Computed values

| formula | space group | theory | remark | result | experiment |
|---|---|---|---|---|---|
| CoHf6N4 | Cmcm | r²SCAN+rVV10 | - | highest magnetic moment on any atom 0.77 μ_B; μ_0M_s 0.00 T; magnitude of the spin polarization at the Fermi level 0.00 %; energy of the lowest non-ferromagnetic order relative to the ferromagnetic state -4 meV per magnetic atom | - |
| TlGdSe2 | R-3m | r2SCAN | - | highest magnetic moment on any atom 6.99 μ_B; μ_0M_s 0.00 T; energy of the lowest non-ferromagnetic order relative to the ferromagnetic state -3 meV per magnetic atom | - |
| TlBa2O4 | I4/mmm | r2SCAN | the magnetic order is undecided | highest magnetic moment on any atom 0.25 μ_B; μ_0M_s 0.07 T; magnitude of the spin polarization at the Fermi level 34 %; energy of the lowest non-ferromagnetic order relative to the ferromagnetic state 0.3 meV per magnetic atom | - |
| pseudobrookite Fe2TiO5 | - | r²SCAN+U+rVV10 | - | highest magnetic moment on any atom 3.90 μ_B; μ_0M_s 0.00 T; energy of the lowest non-ferromagnetic order relative to the ferromagnetic state -118 meV per magnetic atom | - |
| Sr2Co2Ge2N | C2/m | r2SCAN | - | highest magnetic moment on any atom 1.19 μ_B; μ_0M_s 0.00 T; magnitude of the spin polarization at the Fermi level 0.00 %; energy of the lowest non-ferromagnetic order relative to the ferromagnetic state -11 meV per magnetic atom | - |
| CrMo7S14 | R3 | r²SCAN+rVV10 | - | highest magnetic moment on any atom 3.49 μ_B; μ_0M_s 0.00 T; magnitude of the spin polarization at the Fermi level 0.00 %; energy of the lowest non-ferromagnetic order relative to the ferromagnetic state -16 meV per magnetic atom | - |
| RuGa31Sb24As8 | Cm | r²SCAN+rVV10 | - | highest magnetic moment on any atom 0.34 μ_B; μ_0M_s 0.00 T; energy of the lowest non-ferromagnetic order relative to the ferromagnetic state -18 meV per magnetic atom | - |
| Ca2Gd2O5 | C2/m | r2SCAN | the magnetic order is undecided | highest magnetic moment on any atom 6.86 μ_B; μ_0M_s 0.00 T; energy of the lowest non-ferromagnetic order relative to the ferromagnetic state -2 meV per magnetic atom | - |
| Ti4CoSb2 | I4/mcm | r2SCAN | the magnetic order is undecided | highest magnetic moment on any atom 0.35 μ_B; μ_0M_s 0.00 T; magnitude of the spin polarization at the Fermi level 0.00 %; energy of the lowest non-ferromagnetic order relative to the ferromagnetic state -2 meV per magnetic atom | - |
| Ta2Ni3Si | P63/mmc | r2SCAN | - | highest magnetic moment on any atom 0.57 μ_B; μ_0M_s 0.44 T; magnitude of the spin polarization at the Fermi level 5 %; energy of the lowest non-ferromagnetic order relative to the ferromagnetic state 17 meV per magnetic atom | - |
| CrAuAl2 | Pm | r2SCAN | - | highest magnetic moment on any atom 3.38 μ_B; μ_0M_s 0.00 T; magnitude of the spin polarization at the Fermi level 0.00 %; energy of the lowest non-ferromagnetic order relative to the ferromagnetic state -19 meV per magnetic atom | - |
| Co2TaO5 | P-1 | HSE06 | - | highest magnetic moment on any atom 2.56 μ_B; μ_0M_s 0.00 T; energy of the lowest non-ferromagnetic order relative to the ferromagnetic state -8 meV per magnetic atom | - |
| Ti19Si8 | Cmmm | r2SCAN | - | highest magnetic moment on any atom 0.69 μ_B; μ_0M_s 0.00 T; magnitude of the spin polarization at the Fermi level 0.00 %; energy of the lowest non-ferromagnetic order relative to the ferromagnetic state -49 meV per magnetic atom | - |
| Mn5Fe5Si6 | Amm2 | r2SCAN | - | highest magnetic moment on any atom 3.23 μ_B; μ_0M_s 1.48 T; magnitude of the spin polarization at the Fermi level 45 %; energy of the lowest non-ferromagnetic order relative to the ferromagnetic state 20 meV per magnetic atom | - |
| CuTiS2 | R3m | r²SCAN+rVV10 | the magnetic order is undecided | highest magnetic moment on any atom 0.37 μ_B; μ_0M_s 0.05 T; magnitude of the spin polarization at the Fermi level 13 %; energy of the lowest non-ferromagnetic order relative to the ferromagnetic state 1 meV per magnetic atom | - |
| Zr5VSb2 | I4/mcm | r2SCAN | - | highest magnetic moment on any atom 1.00 μ_B; μ_0M_s 0.00 T; magnitude of the spin polarization at the Fermi level 0.00 %; energy of the lowest non-ferromagnetic order relative to the ferromagnetic state -8 meV per magnetic atom | - |
| Sc5SiTe4 | I4/m | r2SCAN | the magnetic order is undecided | highest magnetic moment on any atom 0.11 μ_B; μ_0M_s 0.03 T; magnitude of the spin polarization at the Fermi level 7 %; energy of the lowest non-ferromagnetic order relative to the ferromagnetic state 4 meV per magnetic atom | - |
| Heusler Ru2MnGa | - | r2SCAN | - | highest magnetic moment on any atom 3.02 μ_B; μ_0M_s 0.00 T; magnitude of the spin polarization at the Fermi level 0.00 %; energy of the lowest non-ferromagnetic order relative to the ferromagnetic state -47 meV per magnetic atom | - |
| Sc2Mn3Co | C2/m | r2SCAN | - | highest magnetic moment on any atom 3.31 μ_B; μ_0M_s 0.30 T; magnitude of the spin polarization at the Fermi level 4 %; energy of the lowest non-ferromagnetic order relative to the ferromagnetic state -106 meV per magnetic atom | - |
| Cu3Re2O10 | R-3m | r²SCAN+U | the magnetic order is undecided | highest magnetic moment on any atom 0.66 μ_B; μ_0M_s 0.05 T; energy of the lowest non-ferromagnetic order relative to the ferromagnetic state -17 meV per magnetic atom | - |
| CoPd4B | I4/m | r2SCAN | the magnetic order is undecided | highest magnetic moment on any atom 1.78 μ_B; μ_0M_s 0.28 T; magnitude of the spin polarization at the Fermi level 21 % | - |
| V17SiO45 | Cm | r²SCAN+U | the magnetic order is undecided | highest magnetic moment on any atom 0.67 μ_B; μ_0M_s 0.01 T; energy of the lowest non-ferromagnetic order relative to the ferromagnetic state 0.0 meV per magnetic atom | - |
| Al3VO6 | P-1 | r²SCAN+U | - | highest magnetic moment on any atom 1.48 μ_B; μ_0M_s 0.00 T; energy of the lowest non-ferromagnetic order relative to the ferromagnetic state -18.8 meV per magnetic atom | - |
| AgRuO(PO4) | C2/c | r²SCAN+rVV10 | - | highest magnetic moment on any atom 0.69 μ_B; μ_0M_s 0.00 T; energy of the lowest non-ferromagnetic order relative to the ferromagnetic state -98 meV per magnetic atom | - |
| Fe3Cu5 | I4/mmm | r2SCAN | - | highest magnetic moment on any atom 3.02 μ_B; μ_0M_s 0.00 T; magnitude of the spin polarization at the Fermi level 0.00 %; energy of the lowest non-ferromagnetic order relative to the ferromagnetic state -17 meV per magnetic atom | - |
| Ag4MnO3S | Pm | r²SCAN+rVV10 | - | highest magnetic moment on any atom 2.42 μ_B; μ_0M_s 0.00 T; energy of the lowest non-ferromagnetic order relative to the ferromagnetic state -105 meV per magnetic atom | - |
| HfNi12Zn3 | Im-3m | PBEsol | - | highest magnetic moment on any atom 0.30 μ_B; μ_0M_s 0.21 T; magnitude of the spin polarization at the Fermi level 58 %; energy of the lowest non-ferromagnetic order relative to the ferromagnetic state 8 meV per magnetic atom | - |
| MnScZrS4 | Imma | r2SCAN | - | highest magnetic moment on any atom 4.11 μ_B; μ_0M_s 0.00 T; magnitude of the spin polarization at the Fermi level 0.00 %; energy of the lowest non-ferromagnetic order relative to the ferromagnetic state -6 meV per magnetic atom | - |
| Hg7Cd8TcTe8S8 | P1 | r²SCAN+rVV10 | - | highest magnetic moment on any atom 2.91 μ_B; μ_0M_s 0.00 T; magnitude of the spin polarization at the Fermi level 0.00 %; energy of the lowest non-ferromagnetic order relative to the ferromagnetic state -10 meV per magnetic atom | - |
| TbFeSi | P4/nmm | r²SCAN+rVV10 | 4f moments left out | highest magnetic moment on any atom 2.34 μ_B; μ_0M_s 0.00 T; magnitude of the spin polarization at the Fermi level 0.00 %; energy of the lowest non-ferromagnetic order relative to the ferromagnetic state -41 meV per magnetic atom | saturation moment per atom 1.37 μB (PbFCl type) |
| NpPd2Sb | Cmcm | r²SCAN+rVV10 | - | highest magnetic moment on any atom 3.69 μ_B; μ_0M_s 0.00 T; magnitude of the spin polarization at the Fermi level 0.00 %; energy of the lowest non-ferromagnetic order relative to the ferromagnetic state -17 meV per magnetic atom | - |
| η-W3Fe3C | - | revTPSS | - | highest magnetic moment on any atom 0.95 μ_B; μ_0M_s 0.00 T; magnitude of the spin polarization at the Fermi level 0.00 %; energy of the lowest non-ferromagnetic order relative to the ferromagnetic state -6 meV per magnetic atom | - |